With r2SCAN, we obtain for Cr₃Mn (space group P4/mmm) a reflectance at a wavelength of 450 nm of 46 %, a reflectance at a wavelength of 550 nm of 42 %, a reflectance at a wavelength of 633 nm of 43 % and a reflectance at a wavelength of 650 nm of 44 %. Calculations on Sc₃InN₄ (space group P4/mmm) (uniaxial [001] strain of +1%) with TASK yield a theoretical minimum direct energy gap of 1.187 eV.